DFT results

Crystal	Space group	Functional	Volume of the unit cell [Å³]	Number of atoms in the cell	Volume per atom [Å³]
SiCO4	P1	DFT (PBEsol)	142.5	12	11.87